DFT results

compound; symmetry; method; volume of the unit cell [Å³]; number of atoms in the cell
PbIrCl6; P-1; r2SCAN+rVV10; 398.1; 16